## Na8GeAs4 (Fd-3m), interstitial As
HSE06 hybrid DFT results
(+/0) charge transition level above the VBM: 0.68 eV
(+/0) charge transition level below the CBM: 0.02 eV

## AlGePt (F-43m, #216)
r2SCAN meta-GGA results
heat of formation: -0.7 eV atom⁻¹

## Ga₂GeRu₃ (Cmmm, #65)
r2SCAN meta-GGA results
shear modulus: 93.6 GPa
elastic modulus (E): 247 GPa
Poisson's ratio: 0.32
ρ: 10.6 g cm⁻³
incompressibility K: 228 GPa
universal anisotropic index: 0.02

## Ca3ScAlSb4 (R3c)
r²SCAN+rVV10 results
magnetization M: 0.0 Bohr magnetons per atom

## SSe₂Y₂ (Immm, #71), evaluated at temperature T = 300 K
r²SCAN+rVV10 results
50% thermal conductivity accumulation frequency: 57 cm^-1
90% thermal conductivity accumulation frequency: 132 cm^-1

## AuSb₂Sc (Cm, #8)
r2SCAN meta-GGA results
hyperbolic spectral bandwidth Δ(ħω): 0.00 eV
mean interband ε″ (800–2500 nm): 37

## CNiTi (P-62m, #189), neutral Ti-on-Ni antisite (Ti_{Ni}), 27-atom supercell
DFT (PBEsol) results
remark: doubtful: the average over energy may be far from the value at the Fermi level itself, and can even change the other way
density of states within about 0.4 eV of the Fermi energy: 0.518 states/eV per atom

## AuO₈P₂Ru (P-1, #2)
r²SCAN shifted to the HSE06 gap results
static refractive index n(0): 2.33
optical dielectric constant: 5.42
refractive index at a wavelength of 589 nm: 3.68
long-wavelength Δn: 0.555
Δn at 589 nm: 2.528
direct absorption onset at α = 1 μm⁻¹: 1.99 eV